NbTe2 (R3m)
functional: r²SCAN+rVV10
spontaneous magnetization: 0.12 T
electron spin polarisation at ε_F: -51 %

rhombohedral Sr4CoO6 (R-3c)
functional: r²SCAN+U
spontaneous magnetization: 0.074 T

tetragonal Rb2IrBr4F2 (I4/mmm)
functional: r²SCAN+rVV10
spontaneous magnetization: 0.047 T

trigonal tribarium dinitride (Ba3N2) (P-3m1)
functional: r²SCAN+rVV10
spontaneous magnetization: 0.008 T
electron spin polarisation at ε_F: -53 %

monoclinic KCrP4O12 (C2/m)
functional: r²SCAN+U
spontaneous magnetization: 0.13 T

tetragonal YScSi (I4/mmm)
functional: r2SCAN meta-GGA
spontaneous magnetization: 0.14 T
electron spin polarisation at ε_F: 44 %

Rb2Pu(BO3)2 (R-3m)
functional: r²SCAN+U
spontaneous magnetization: 0.28 T

monoclinic RbTl2PuCl6 (P21/c)
functional: r²SCAN+U
spontaneous magnetization: 0.17 T